First-principles data

Calculations on tetragonal thallium indium diselenide [I4/mcm, No. 140] with HSEsol yield a volume of the unit cell of 437.3 Å³, a number of formula units Z of 4 and a volume per atom of 27.33 Å³.
Calculations on Mo2GeSi3 [P4mm, No. 99] with PBEsol yield a volume of the unit cell (6 atoms) of 82.15 Å³.
Calculations on ZnY2ScN [P4/mmm, No. 123] with vdW-DF2 yield a volume of the unit cell of 105.9 Å³ and a number of formula units Z of 1.
With HSE06, we obtain for LuAlH5F [I4mm, No. 107] a volume of the unit cell of 218.1 Å³ and a number of formula units Z of 2.
Calculations on TiVO4 [P2_12_12_1, No. 19] with HSE06 yield a volume of the unit cell of 249.3 Å³, a number of formula units Z of 4 and a volume per atom of 10.39 Å³.
Calculations on B2 barium sulphide with r2SCAN+rVV10 yield a volume of the unit cell of 55.36 Å³, a number of atoms in the cell of 2 and a volume per atom of 27.68 Å³.
With r2SCAN+rVV10, we obtain for Y6ScSe8 [Fm-3m, No. 225] a volume of the unit cell (Z = 4) of 1479 Å³.
With PET-OMAD-S (machine-learned potential), we obtain for Sc7In [Fm-3m, No. 225] a volume of the unit cell of 736.6 Å³, a number of formula units Z of 4 and a volume per atom of 23.02 Å³.
With PBEsol, we obtain for Co4SiGe [P-6m2, No. 187] a volume of the unit cell of 64.25 Å³ and a number of formula units Z of 1.
Calculations on In8PAs6Sb [R3m, No. 160] with r2SCAN yield a volume of the unit cell (hexagonal axes) of 1390 Å³, a number of formula units Z of 3 and a volume per atom of 28.95 Å³.
Calculations on BaNi2GaGe [Pnma] with r2SCAN+rVV10 yield a volume of the unit cell of 405.8 Å³ and a number of formula units Z of 4.
Calculations on Sr2PtZn [R3m, No. 160] with LDA yield a volume of the unit cell (hexagonal axes, 12 atoms) of 368.3 Å³.